{"formula": "Mo0.25W0.75Se2 on PtSeS", "xc": "r2SCAN+rVV10 with HSE06 band edges", "conduction band offset (Mo0.25W0.75Se2 relative to PtSeS) [eV]": 0.905}
{"formula": "VZr2Pt2S10", "sg": "P-3m1, #164", "xc": "r2SCAN+D3(BJ)", "formation energy from the elements [eV per atom]": -1.1}
{"formula": "La3CoO7", "sg": "Cmcm, #63", "xc": "r2SCAN+U", "Bader volume averaged over La sites [Å^3]": 17.9, "Bader volume averaged over Co sites [Å^3]": 6.8, "Bader volume averaged over O sites [Å^3]": 13.2}
{"formula": "TlHg3Cd3SnAs3Se12(10-10) slab", "sg": "R3, #146", "xc": "r2SCAN+rVV10", "E_surf [J/m2]": 0.5}
{"formula": "LaTiIr", "sg": "P4/nmm, #129", "xc": "r²SCAN", "calculated bandgap energy [eV]": 0.0}
{"formula": "HfZrO4", "sg": "Pc, #7", "case": "Ga on the Hf site neighboring Y on the Zr site, an ordered alloy", "xc": "HSE", "metastable (0/-) thermodynamic transition level above the valence band edge [eV]": 1.67, "metastable (0/-) thermodynamic transition level below the conduction band edge [eV]": 3.91, "metastable (-/2-) thermodynamic transition level above the valence band edge [eV]": 1.09, "metastable (-/2-) thermodynamic transition level below the conduction band edge [eV]": 4.49}
{"formula": "C14H17ClN2OS2", "sg": "P-1, #2", "xc": "r2SCAN+rVV10", "Bader volume averaged over C sites [Å^3]": 8.9, "Bader volume averaged over H sites [Å^3]": 6.2, "Bader volume averaged over O sites [Å^3]": 17.6, "Bader volume averaged over N sites [Å^3]": 11.9, "Bader volume averaged over S sites [Å^3]": 27.6, "Bader volume averaged over Cl sites [Å^3]": 29.3}
{"formula": "Im-3m Fe (100)/I4/mmm OsAl2 (001)", "xc": "r2SCAN+rVV10", "shortest distance across the interface [Å]": 2.35, "interfacial dipole energy [eV]": 0.56}